DFT results

triclinic NaTi2(P2O7)2 (P1, No. 1) by r²SCAN+U shifted to the HSE06 gap → calculated absorption threshold measured from the band-gap energy 0.15 eV, direct absorption onset at α = 10 μm⁻¹ 4.64 eV, direct absorption coefficient at 589 nm 0.71 per μm, theoretical maximum power conversion efficiency of a 0.5 μm thick solar cell from direct absorption 5.2 %
monoclinic BaAl2P2 (P21/m, No. 11) by r²SCAN shifted to the HSE06 gap → calculated absorption threshold measured from the band-gap energy 0.52 eV, direct absorption onset at α = 10 μm⁻¹ 2.16 eV, direct absorption coefficient at 589 nm 6.5 per μm, theoretical maximum power conversion efficiency of a 0.5 μm thick solar cell from direct absorption 11.6 %
trigonal Ba3ZnSb2O9 (P-3m1, No. 164) by r²SCAN shifted to the HSE06 gap → calculated absorption threshold measured from the band-gap energy 0.34 eV, direct absorption onset at α = 10 μm⁻¹ 4.96 eV, direct absorption coefficient at 589 nm 0.66 per μm, theoretical maximum power conversion efficiency of a 0.5 μm thick solar cell from direct absorption 15.5 %
monoclinic PbAc2NiO6 (C2/m, No. 12) by r²SCAN+U shifted to the HSE06 gap → calculated absorption threshold measured from the band-gap energy 1.04 eV, direct absorption onset at α = 10 μm⁻¹ 3.63 eV, direct absorption coefficient at 589 nm 0.00 per μm, theoretical maximum power conversion efficiency of a 0.5 μm thick solar cell from direct absorption 3.2 %
monoclinic Mn7CrO16 (P2/m, No. 10) by r²SCAN+U shifted to the HSE06 gap → calculated absorption threshold measured from the band-gap energy 0.12 eV, direct absorption onset at α = 10 μm⁻¹ 2.77 eV, direct absorption coefficient at 589 nm 0.00 per μm, theoretical maximum power conversion efficiency of a 0.5 μm thick solar cell from direct absorption 14.7 %
SrCaN2 (C2/m) by r²SCAN shifted to the HSE06 gap → calculated absorption threshold measured from the band-gap energy 0.13 eV, direct absorption onset at α = 10 μm⁻¹ 1.51 eV, direct absorption coefficient at 589 nm 19 per μm, theoretical maximum power conversion efficiency of a 0.5 μm thick solar cell from direct absorption 29.3 %
C13H11N3O2 (Cc) by r²SCAN+rVV10 shifted to the HSE06 gap → calculated absorption threshold measured from the band-gap energy 0.00 eV, direct absorption onset at α = 10 μm⁻¹ 2.27 eV, direct absorption coefficient at 589 nm 0.00 per μm, theoretical maximum power conversion efficiency of a 0.5 μm thick solar cell from direct absorption 16.1 %
SrAu2SiTe4 (I222) by r²SCAN shifted to the HSE06 gap+SOC → calculated absorption threshold measured from the band-gap energy 1.10 eV, direct absorption onset at α = 10 μm⁻¹ 2.14 eV, direct absorption coefficient at 589 nm 8.8 per μm, theoretical maximum power conversion efficiency of a 0.5 μm thick solar cell from direct absorption 6.2 %
orthorhombic Li8P2S (Immm, No. 71) by r²SCAN shifted to the HSE06 gap → calculated absorption threshold measured from the band-gap energy 0.78 eV, direct absorption onset at α = 10 μm⁻¹ 3.83 eV, direct absorption coefficient at 589 nm 0.00 per μm, theoretical maximum power conversion efficiency of a 0.5 μm thick solar cell from direct absorption 6.0 %
tetragonal SrLaMo2O8 (I-4, No. 82) by r²SCAN+U shifted to the HSE06 gap → calculated absorption threshold measured from the band-gap energy 0.05 eV, direct absorption onset at α = 10 μm⁻¹ 4.56 eV, direct absorption coefficient at 589 nm 0.22 per μm, theoretical maximum power conversion efficiency of a 0.5 μm thick solar cell from direct absorption 16.2 %
rhombohedral Mg3In2Se6 (R3, No. 146) by r²SCAN+rVV10 shifted to the HSE06 gap → calculated absorption threshold measured from the band-gap energy 0.35 eV, direct absorption onset at α = 10 μm⁻¹ 3.40 eV, direct absorption coefficient at 589 nm 0.52 per μm, theoretical maximum power conversion efficiency of a 0.5 μm thick solar cell from direct absorption 16.4 %
rhombohedral TiVO3 (R3c, No. 161) by r²SCAN+U shifted to the HSE06 gap → calculated absorption threshold measured from the band-gap energy 0.43 eV, direct absorption onset at α = 10 μm⁻¹ 1.71 eV, direct absorption coefficient at 589 nm 58 per μm, theoretical maximum power conversion efficiency of a 0.5 μm thick solar cell from direct absorption 19.1 %
orthorhombic CaY2H8 (Immm, No. 71) by r²SCAN shifted to the HSE06 gap → calculated absorption threshold measured from the band-gap energy 1.05 eV, direct absorption onset at α = 10 μm⁻¹ 2.53 eV, direct absorption coefficient at 589 nm 0.00 per μm, theoretical maximum power conversion efficiency of a 0.5 μm thick solar cell from direct absorption 7.1 %
orthorhombic CsFe2Se3 (Cmcm, No. 63) by r²SCAN+rVV10 shifted to the HSE06 gap → calculated absorption threshold measured from the band-gap energy 0.19 eV, direct absorption onset at α = 10 μm⁻¹ 2.37 eV, direct absorption coefficient at 589 nm 0.00 per μm, theoretical maximum power conversion efficiency of a 0.5 μm thick solar cell from direct absorption 15.4 %
RbAgPuCl6 (P-31c) by r²SCAN+rVV10 shifted to the HSE06 gap → calculated absorption threshold measured from the band-gap energy 0.04 eV, direct absorption onset at α = 10 μm⁻¹ 2.23 eV, direct absorption coefficient at 589 nm 0.13 per μm, theoretical maximum power conversion efficiency of a 0.5 μm thick solar cell from direct absorption 16.9 %
trigonal BaMoSbO6 (P312, No. 149) by r²SCAN+U shifted to the HSE06 gap → calculated absorption threshold measured from the band-gap energy 0.25 eV, direct absorption onset at α = 10 μm⁻¹ 3.40 eV, direct absorption coefficient at 589 nm 0.00 per μm, theoretical maximum power conversion efficiency of a 0.5 μm thick solar cell from direct absorption 12.8 %
monoclinic ordered Zr0.5Ti0.5CoSb (Pm, No. 6) by r²SCAN shifted to the HSE06 gap → calculated absorption threshold measured from the band-gap energy 0.56 eV, direct absorption onset at α = 10 μm⁻¹ 2.18 eV, direct absorption coefficient at 589 nm 2.8 per μm, theoretical maximum power conversion efficiency of a 0.5 μm thick solar cell from direct absorption 17.4 %
MgCd2ZnO4 (Imma) by r²SCAN shifted to the HSE06 gap → calculated absorption threshold measured from the band-gap energy 1.30 eV, direct absorption onset at α = 10 μm⁻¹ 3.70 eV, direct absorption coefficient at 589 nm 0.016 per μm, theoretical maximum power conversion efficiency of a 0.5 μm thick solar cell from direct absorption 3.0 %
orthorhombic Sn4OS3 (Pmn21, No. 31) by r²SCAN+rVV10 shifted to the HSE06 gap → calculated absorption threshold measured from the band-gap energy 0.73 eV, direct absorption onset at α = 10 μm⁻¹ 1.93 eV, direct absorption coefficient at 589 nm 16 per μm, theoretical maximum power conversion efficiency of a 0.5 μm thick solar cell from direct absorption 13.7 %
monoclinic In2SnI2Br2 (C2/m, No. 12) by r²SCAN+rVV10 shifted to the HSE06 gap → calculated absorption threshold measured from the band-gap energy 0.07 eV, direct absorption onset at α = 10 μm⁻¹ 2.75 eV, direct absorption coefficient at 589 nm 3.9 per μm, theoretical maximum power conversion efficiency of a 0.5 μm thick solar cell from direct absorption 26.1 %
hexagonal Sr3TaN3 (P63/m, No. 176) by r²SCAN shifted to the HSE06 gap → calculated absorption threshold measured from the band-gap energy 0.05 eV, direct absorption onset at α = 10 μm⁻¹ 1.56 eV, theoretical maximum power conversion efficiency of a 0.5 μm thick solar cell from direct absorption 30.5 %
Ca6Si2NH (P21/c) by r²SCAN shifted to the HSE06 gap → calculated absorption threshold measured from the band-gap energy 0.04 eV, direct absorption onset at α = 10 μm⁻¹ 1.67 eV, direct absorption coefficient at 589 nm 24 per μm, theoretical maximum power conversion efficiency of a 0.5 μm thick solar cell from direct absorption 32.5 %
orthorhombic Cu2O(SeO3)2 (Pba2, No. 32) by r²SCAN+rVV10 shifted to the HSE06 gap → calculated absorption threshold measured from the band-gap energy 0.01 eV, direct absorption onset at α = 10 μm⁻¹ 2.25 eV, direct absorption coefficient at 589 nm 7.3 per μm, theoretical maximum power conversion efficiency of a 0.5 μm thick solar cell from direct absorption 29.2 %
Zr2Pt2GaSb (I-42d) by r²SCAN shifted to the HSE06 gap → calculated absorption threshold measured from the band-gap energy 0.25 eV, direct absorption onset at α = 10 μm⁻¹ 2.14 eV, direct absorption coefficient at 589 nm 8.6 per μm, theoretical maximum power conversion efficiency of a 0.5 μm thick solar cell from direct absorption 24.1 %